crystal & space group & case & functional & remark & result \\
\hline
Ti$_{2}$La$_{2}$O$_{5}$S$_{2}$ & I4/mmm & hole-type charge carriers & r²SCAN with spin–orbit coupling & The undoped crystal's own electrons and holes change the coefficient by 10 μV/K or more up to 10¹⁸ per cm³ at 900 K, and the second set's often at heavier doping and lower temperature too. Those values hang on the gap, and on giving electrons and holes the same relaxation time. r2SCAN usually makes a gap too narrow. HSE06 gives these bands a gap of 1.98 eV & Seebeck coefficient α for a doping density of 1e+18/cm³ at 300 K 498 μV K⁻¹; Seebeck coefficient α for a doping density of 1e+19/cm³ at 300 K 300 μV K⁻¹; Seebeck coefficient α for a doping density of 1e+20/cm³ at 300 K 122 μV K⁻¹; Seebeck coefficient α for a doping density of 1e+21/cm³ at 300 K 52 μV K⁻¹ \\
SbTeBr & P3m1 & ultrathin sheet, 2 layers thick & r²SCAN+D3(BJ) & - & ⟨d$_{NN}$⟩ 2.981 Å; geometric thickness (center to center of the outermost atoms) 10.16 Å; average spacing between neighboring layers 6.653 Å \\
perovskite InGdO$_{3}$ & - & - & r²SCAN and HSE06 & - & low-frequency dielectric constant 26.6 \\
Bi$_{4}$Ti$_{3}$Sr & Fmmm & - & r²SCAN+rVV10 & - & cell volume per atom 24.9 A^3/atom \\
Pd$_{2}$FeSc (301) & I4/mmm & - & r2SCAN meta-GGA & - & surface formation energy 1.54 J/m² \\
NiSrOS & P4/nmm & at a temperature of 300 K & r2SCAN meta-GGA & - & 50% quantile of the κ$_{L}$-weighted phonon frequency distribution for a 100 nm grain size 75 cm-1; 90% quantile of the κ$_{L}$-weighted phonon frequency distribution for a 100 nm grain size 152 cm-1 \\
CdSrGe & Pnma & - & r²SCAN with spin–orbit coupling & The undoped crystal's own electrons and holes change the coefficient by 10 μV/K or more up to 10²⁰ per cm³ at 300 K, up to 10²⁰ at 600 K and up to 10²¹ at 900 K, and the second set's often at heavier doping and lower temperature too. Those values, of which some even have their sign reversed, hang on the overlap, and on giving electrons and holes the same relaxation time. r2SCAN can close a real gap. HSE06 gives these bands no gap & a-axis Seebeck coefficient α$_{a}$ (undoped, T = 300 K) 9 μV K⁻¹; a-axis Seebeck coefficient α$_{a}$ (undoped, T = 600 K) 16 μV K⁻¹; a-axis Seebeck coefficient α$_{a}$ (undoped, T = 900 K) 19 μV K⁻¹; undoped thermopower at 300 K with ∇T along b -34 μV K⁻¹; undoped thermopower at 600 K with ∇T along b -46 μV K⁻¹; undoped thermopower at 900 K with ∇T along b -50 μV K⁻¹ \\
CsCl$_{2}$F & P4/mmm & - & r²SCAN+rVV10 & - & m$_{h}$* (ab plane) 3.7 m0; hole effective mass along the c axis 1.7 m0 \\
GaCo$_{6}$Sc$_{12}$ & Im$\bar{3}$ & - & PBEsol+DMFT at 600 K with a fixed double counting, paramagnetic & - & DMFT-calculated electronic gap of the paramagnet 0.0 eV; m*/m$_{band}$ (DMFT) 1.13; linear specific-heat coefficient γ (DMFT, per f.u.) 44.9 mJ/(mol K²); max. local √⟨m_z²⟩ (DMFT) 1.40 μ_B; maximum persistent local moment μ$_{loc}$ (one Cartesian component, paramagnetic DMFT) 0.12 μ_B \\
Mg3SnSe4 & Cmmm & - & DFT (PBEsol) & - & calculated lowest direct bandgap 1.465 eV \\
Na2CdSnBr6 & R3 & - & PET-MAD-S 1.6 (machine-learned potential) & - & wavenumber of the lowest-lying optical phonon at the Brillouin zone centre (negative if imaginary) 49.85 cm-1 \\
Cmc21 BaZnF4(110) on Pbca ZnAs(010) & - & - & r²SCAN+rVV10 & - & work of separation (WoS) 0.75 J/m²; shortest interatomic distance across the interface 2.02 Å; interface dipole -0.12 eV \\